First-principles data

Sr2AgNbO6 (space group P21/c) | r²SCAN | magnetic moment: 0.00 μB/formula unit
Ni2PtAl (space group I-4m2) | r²SCAN | magnetic moment: 1.0 μB/formula unit
LiGaAs2O7 (space group C2) | r²SCAN | magnetic moment: 0.00 μB/formula unit
Li2GaBO4 (space group I-4) | r²SCAN | magnetic moment: 0.00 μB/formula unit
K2CuHgF6 (space group I4/m) | r²SCAN | magnetic moment: 1.0 μB/formula unit
SrSc2S4 (space group P21/m) | r²SCAN | magnetic moment: 0.00 μB/formula unit
Ag3Mg4F12 (space group Im-3) | r²SCAN (remark: the magnetic order is undecided) | magnetic moment: 1.00 μB/formula unit
FeBiO4 (space group I41/a) | vdW-DF-cx (remark: other calculations of this phase find no net moment) | magnetic moment: 3.0 μB/formula unit
EuCu2Sn2 (space group C2/m) | r²SCAN (remark: other calculations of this phase find no net moment) | magnetic moment: 6.89 μB/formula unit
LiCu3 (space group I4/mmm) | PBEsol | magnetic moment: 0.00 μB/formula unit
Mn2TiTe6 (space group C2/m) | r2SCAN+rVV10 | magnetic moment: 6.34 μB/formula unit
PtNi2Ga (space group P4/mmm) | LDA | magnetic moment: 0.41 μB/formula unit
CrPd2Pt9 (space group P4/mmm) | r²SCAN | magnetic moment: 0.00 μB/formula unit
Ta3Cd (space group P4/nmm) | r²SCAN | magnetic moment: 0.00 μB/formula unit
Sc3SiSe2 (space group C2/c) | r²SCAN | magnetic moment: 0.00 μB/formula unit
Y6Co2Sn (space group Immm) | r²SCAN | magnetic moment: 0.2 μB/formula unit
Ca3Ga3Sn2O12 (space group Ia-3d) | r²SCAN (remark: the magnetic order is undecided) | magnetic moment: 1.0 μB/formula unit
trilithium vanadate (space group I-42m) | PBE | magnetic moment: 0.00 μB/formula unit
MnAu4Mg3 (space group I4/mmm) | r²SCAN (remark: another spin order may be lower) | magnetic moment: 4.36 μB/formula unit
Cu18Au6TlTe (space group Cmcm) | r²SCAN | magnetic moment: 0.00 μB/formula unit
K6HgPt(HSO3)2(SO3)2Cl4 (space group P1) | r²SCAN | magnetic moment: 0.00 μB/formula unit
NaUN2 (space group R-3m) | r²SCAN | magnetic moment: 0.00 μB/formula unit
GdYIr3Ga (space group R3m) | PBEsol | magnetic moment: 7.03 μB/formula unit
KNa8Ag4 (space group I4/mmm) | r²SCAN | magnetic moment: 0.00 μB/formula unit
Sr2BeWO6 (space group Fm-3m) | r²SCAN | magnetic moment: 0.00 μB/formula unit
Sc5CoGa4 (space group P4/mmm) | LDA (VWN) | magnetic moment: 0.44 μB/formula unit
Gd2Ta2O7Cl2 (space group C2/m) | PBE+U (remark: other calculations of this phase find no net moment) | magnetic moment: 14.00 μB/formula unit
ScAsS3 (space group Pnma) | HSE06 | magnetic moment: 0.00 μB/formula unit
hafnium indium carbide MAX phase | r²SCAN | magnetic moment: 0.00 μB/formula unit
BaLa4As2Se2S (space group I4/mmm) | r2SCAN+rVV10 | magnetic moment: 0.00 μB/formula unit
C15 HfV2 (space group Fd-3m) | vdW-DF-cx | magnetic moment: 0.00 μB/formula unit
Ac2BrF5 (space group P-3m1) | r²SCAN | magnetic moment: 0.00 μB/formula unit